Computed values

Formula & Space group & Functional & Conventional cell volume [Å³] & Number of atoms in the cell & Volume per atom [Å³] \\
\hline
Ag1 Ga1 Ge1 Te4 & I$\bar{4}$ & r²SCAN+rVV10 & 439.9 & 14 & 31.42 \\